First-principles data

When Sr₂CrSnO₆ (P4/mmm, No. 123) is calculated with r2SCAN+U, the E_form is -2.55 eV atom⁻¹.
We ran PET-MAD-S 1.6 (machine-learned potential) on CsKSeS (P3m1, No. 156) and found that its E_form is -1.14 eV atom⁻¹.
We ran PET-MAD-S 1.6 (machine-learned potential) on W2MoSiC4 (P3m1) (P3m1 order with 10% unlike pairs) and found that its E_form is 0.27 eV atom⁻¹.
We ran DFT (PBEsol) on TaPt (Pmma) and found that its E_form is -0.65 eV atom⁻¹.
We ran DFT (r2SCAN) on Sc₄RhIr₂Ga (R3̄m, No. 166) and found that its E_form is -0.99 eV atom⁻¹.
When a random mixed crystal of Cd₀.₄₈₆Zn₀.₅₁₄Te (F4̄3m, No. 216) is calculated with r2SCAN+rVV10, the E_form is -0.52 eV atom⁻¹.
When ZrRu₂O₅ (P2₁/c, No. 14) is calculated with DFT (r2SCAN), the E_form is -1.96 eV atom⁻¹.
We ran DFT (r2SCAN) on Ca₅Zn (P4/mmm, No. 123) and found that its E_form is -0.07 eV atom⁻¹.
When Eu₂RhH₇ (C2/c, No. 15) is calculated with DFT (r2SCAN), the E_form is -0.61 eV atom⁻¹.
We ran PET-OMat (a learned potential that was trained on PBE), at its own relaxed structure and not DFT's on half-Heusler MnPtSn (F4̄3m, No. 216) and found that its E_form is -0.33 eV atom⁻¹.
When LaAu4ZnIn (I-4m2) is calculated with hybrid DFT (HSE06), the E_form is -0.57 eV atom⁻¹.
When Sc₂OCl₃ (C2/m, No. 12) is calculated with r2SCAN+rVV10, the E_form is -2.80 eV atom⁻¹.
We ran hybrid DFT (HSE06) on Au₂AgZn₄ (R3̄m, No. 166) (remark: doubtful: it includes the strain energy of another functional's geometry) and found that its E_form is -0.18 eV atom⁻¹.
We ran DFT (r2SCAN) on Sr₂RuPtIn₄ (Amm2, No. 38) and found that its E_form is -0.54 eV atom⁻¹.
We ran SevenNet-l3i5 (machine-learned potential) on TaNbCo (Fmmm) and found that its E_form is -0.23 eV atom⁻¹.
We ran DFT (r2SCAN) on ZnRuPt₃ (P2/m, No. 10) (m/n superlattice, m = 1, n = 1) and found that its E_form is -0.06 eV atom⁻¹.
When Sr₃Fe₂CmO₈ (Amm2, No. 38) is calculated with r2SCAN+U, the E_form is -2.66 eV atom⁻¹.
When LiPt₈P₂ (C2/m, No. 12) is calculated with DFT (r2SCAN), the E_form is -0.42 eV atom⁻¹.
We ran r2SCAN+rVV10 on Zn₃HfPN₅ (P2₁, No. 4) and found that its E_form is -0.83 eV atom⁻¹.
We ran DFT (r2SCAN) on Fr2(NO2)(NO3) (Ima2) and found that its E_form is -0.99 eV atom⁻¹.
When a random mixed crystal of Ba₀.₀₉₅Pb₀.₉₀₅TiO₃ (P4mm, No. 99) is calculated with DFT (r2SCAN), the E_form is -2.62 eV atom⁻¹.
We ran DFT (r2SCAN) on ScV₂B₆ (P6₃/mmc, No. 194) and found that its E_form is -0.83 eV atom⁻¹.
We ran DFT (r2SCAN) on a random mixed crystal of Al₀.₈₆₇Mn₀.₁₃₃As (F4̄3m, No. 216) and found that its E_form is -0.54 eV atom⁻¹.
We ran PET-OMat-S (machine-learned potential) on Y₃In₃Se₂S₄ (P1, No. 1) and found that its E_form is -1.38 eV atom⁻¹.
When CaAl₂La (Fm3̄m, No. 225) is calculated with DFT (r2SCAN), the E_form is -0.30 eV atom⁻¹.
When Na3In3USe8 (R-3m) is calculated with r2SCAN+rVV10, the E_form is -1.07 eV atom⁻¹.
We ran DFT (r2SCAN) on CuMg6ZnO8 (P4/mmm) and found that its E_form is -2.50 eV atom⁻¹.
We ran r2SCAN+rVV10 on Fr₂PBr₅ (I4mm, No. 107) and found that its E_form is -1.18 eV atom⁻¹.
We ran r2SCAN+U on CuGaCrO₄ (P4₁22, No. 91) and found that its E_form is -1.83 eV atom⁻¹.
When Co₄ZnSi₃ (R3, No. 146) is calculated with SevenNet-l3i5 (machine-learned potential), the E_form is -0.50 eV atom⁻¹.
We ran r2SCAN+U on CuZnMnGaO₄ (I4̄, No. 82) and found that its E_form is -1.66 eV atom⁻¹.
We ran DFT (PBEsol) on Cu2SiGeAs2S2 (R3m) (1 + 1 superlattice) and found that its E_form is -0.25 eV atom⁻¹.